Simulation summary

Calculations on BaCaRe2O6 [P42/nmc] with HSE06 yield a unit-cell volume of 499.2 Å³, a number of formula units Z of 4 and a volume per atom of 12.48 Å³.
With MACE-MPA-0+D3(BJ) (machine-learned potential), we obtain for GeN₂OSi [Cc, No. 9] a unit-cell volume of 257.3 Å³ and a number of atoms in the cell of 20.
Calculations on Ag₂O₅S₂ [P1, No. 1] with r2SCAN+rVV10 yield a unit-cell volume of 623.2 Å³, a number of formula units Z of 5 and a volume per atom of 13.85 Å³.
With PET-MAD-S 1.6 (machine-learned potential), we obtain for Ge8SnSi [Cm] a unit-cell volume of 474.8 Å³, a number of formula units Z of 2 and a volume per atom of 23.74 Å³.
Calculations on Mg₂NaZn₂ [I4/mmm, No. 139] with PET-OMat-S (machine-learned potential) (remark: doubtful: it relaxed to a cell whose proportions differ from the given one's by over 8%) yield a unit-cell volume of 227.6 Å³, a number of formula units Z of 2 and a volume per atom of 22.76 Å³.
Calculations on PbCl2-type barium fluoride with r2SCAN yield a unit-cell volume of 214.4 Å³ and a number of formula units Z of 4.
With r2SCAN, we obtain for Au₄GaHg₃Mg₄ [P4̄3m, No. 215] a unit-cell volume (12 atoms) of 262.0 Å³.
Calculations on titanium orthosilicate [I4₁md, No. 109] with PBEsol yield a unit-cell volume (Z = 4) of 217.9 Å³.
Calculations on fluorobenzoic acid [P2₁/c, No. 14] with r2SCAN+rVV10 yield a unit-cell volume (60 atoms) of 565.2 Å³.
With r2SCAN, we obtain for Pb2SO5 [C2/m] a unit-cell volume (Z = 4) of 503.1 Å³.
Calculations on Hf₂SSe₅Sn₂ [Pmn2₁, No. 31] with HSE06+D3 yield a unit-cell volume of 499.0 Å³ and a number of atoms in the cell of 20.
Calculations on Hg₃SeTe₅Zn₃ [P3m1, No. 156] with Stillinger-Weber (force field) yield a unit-cell volume of 358.1 Å³ and a number of formula units Z of 1.
With r2SCAN, we obtain for HfO₆Sr₂Ti [Amm2, No. 38] a unit-cell volume of 262.5 Å³ and a number of formula units Z of 2.
With r2SCAN+rVV10, we obtain for KSeTl [P2₁/m, No. 11] a unit-cell volume (Z = 2) of 201.8 Å³ and a volume per atom of 33.63 Å³.
With r2SCAN+U, we obtain for Rb2MnVCl6 [Fm-3m] a unit-cell volume of 1021 Å³ and a number of atoms in the cell of 40.
With WC, we obtain for CsI₄MgRb [I4mm, No. 107] a unit-cell volume of 614.4 Å³ and a number of atoms in the cell of 14.